Computed values

At the PBEsol level, Nb3W5 (space group Pmm2) shows a lowest zone-center optical phonon frequency (negative if imaginary) of 101.3 cm^-1, an electron-phonon interaction constant lambda of 0.683 and an electron MFP at room temperature of 2.898 nm. At the r²SCAN level, Sr substituting for Ca in CaPd2Sb (space group Pnma) (1 in 8) shows an energy of substitution of 0.00 eV. According to r2SCAN+rVV10, glassy As16Se71Sn13 (remark: a learned potential made the glass) has an electronic dielectric constant of 8.41 and an ε(0) of 12.7. At the r2SCAN+rVV10 with HSE06 band edges level, oxygen substituting for antimony in CdAl4Sb4S (space group No. 160) (3a position (0, 0, 0.95), optimal growth conditions for forming this defect) shows a charge-state +1 formation energy (E_F at the VB maximum) of 2.71 eV, a charge-state 0 formation energy (E_F at the VB maximum) of 3.49 eV, a charge-state -1 formation energy (E_F at the VB maximum) of 3.76 eV and a charge-state -2 formation energy (E_F at the VB maximum) of 5.82 eV. At the r2SCAN + spin-orbit coupling level, Ta2MnFe3 (space group No. 166) shows a magnetic polarization J (spin only) of 1.09 T. According to r²SCAN, glassy As27In10Se63 (remark: a learned potential made the glass) has an ε_s of 13.417. At the HSE06 level, DyIr3B2 (space group No. 191) shows a thermopower S (undoped, T = 300 K) of -6 uV/K, a thermopower S (undoped, T = 600 K) of -12 uV/K and a thermopower S (undoped, T = 900 K) of -17 uV/K. According to r²SCAN, KAg3Zn2 (space group No. 63) has an average volume per atom of 21.8 Å^3/atom. According to optPBE-vdW, CoTeBr (space group No. 12) has a calculated direct band gap of 0.487 eV. According to r2SCAN+rVV10, K2LiTlSb2 (space group No. 72) has a volume-normalized absorption cross section of a small nanosphere in water (400–700 nm) of 14 μm²/μm³ and a volume-normalized absorption cross section of a small nanosphere in water (700–1350 nm) of 3.6 μm²/μm³. According to r²SCAN, MgTiN2 (space group I41/amd) (remark: doubtful: the gap is so narrow that the bands may be crossed or inverted) has a calculated bandgap energy of 0.12 eV. At the r2SCAN+rVV10 level, BaCuTaS4 (space group No. 11) shows a Ba 5p electron count per atom (filled states) of 6.0, an occupied Ba 5p band centre relative to the VBM of -13.56 eV, a Cu 3d electron count per atom (filled states) of 9.6, an occupied Cu 3d band centre relative to the VBM of -2.37 eV, a Ta 5d electron count per atom (filled states) of 3.8 and a S 3p electron count per atom (filled states) of 4.8. According to r2SCAN+rVV10, Sc2Sn3N4 (space group No. 160) has a crystallographic density D_x of 6.12 g/cc, an energy relative to competing phases of 106 meV atom⁻¹, an E_coh of 5.13 eV atom⁻¹ and a density of states at the Fermi level of 0.11 per eV per atom. According to MACE-MPA-0 (machine-learned potential), Sc2MnIr2Sn (space group No. 164) has a lowest zone-center optical phonon frequency (negative if imaginary) of 78.20 cm^-1. At the r²SCAN level, Ce3PrPm2N6 (space group No. 12) shows a ΔH_f of -1.67 eV atom⁻¹. According to r²SCAN, MnAu3 (space group No. 139) has a ΔH_f of -0.22 eV atom⁻¹. According to r²SCAN, La2Pt4AuP3 (space group No. 115) has a nearest-neighbour Pt–P distance of 2.29 Å, a nearest-neighbour Pt–Au distance of 2.67 Å and a nearest-neighbour La–Pt distance of 3.18 Å. At the r²SCAN level, Na4BaP2 (space group No. 166) (at the lattice parameters of Na4RaP2) shows a lowest zone-center optical phonon frequency (negative if imaginary) of 60.66 cm^-1. According to r2SCAN+rVV10, glassy Al0.38Ca0.34Si0.28O1.47 (remark: a learned potential made the glass) has a dens. of 2.825 g/cc, an elastic modulus of 83.619 GPa, a mean cationic coordination number ⟨CN⟩ of 4.814, an average bond distance of 2.007 Å and a ΔE_form of -3.231 eV atom⁻¹. According to r²SCAN, Rb3Tb2DyO6 (space group No. 12) (remark: 4f levels left out) has an E above hull of 0.0 meV atom⁻¹ and a crystallographic density D_x of 6.69 g/cc. At the r2SCAN with HSE06 band edges level, sulfur substituting for fluorine in SrSc2F8 (space group No. 12) (on the 4g position, fractional coordinates 0, 0.26, 0) (remark: further charges may be stable) shows a zero-phonon line energy E_ZPL for capture of a hole by the defect with charge -1 of 4.40 eV, a Franck-Condon shift d_FC for capture of a hole by a center of charge -1 of 1.42 eV, an avg. phonon energy (h⁺ capture at q = -1) of 48 meV, a lower-bound Huang-Rhys factor for capture of a hole by the defect with charge -1 of 29.9, a classical nonradiative hole-trapping barrier (defect charge -1 before capture) of 1.56 eV and an emission peak energy for radiative hole capture in charge state -1 of 2.98 eV. According to HSE06, Ba4GdCo3O12 (space group No. 8) has a magnitude of the largest Gd magnetic moment within atomic spheres of 6.80 μB, a magnitude of the largest Co magnetic moment within atomic spheres of 1.65 μB and a magnitude of the largest O magnetic moment within atomic spheres of 0.12 μB. At the r²SCAN level, the Mössbauer hyperfine parameters of 189Os in CuOsF6 (space group No. 163) shows an Os Mössbauer isomer shift with respect to the ¹⁸⁹Ir source of 0.85 mm/s. According to r2SCANh, Be11RhSe12 (space group No. 5) has an average volume per atom of 18.1 Å^3/atom.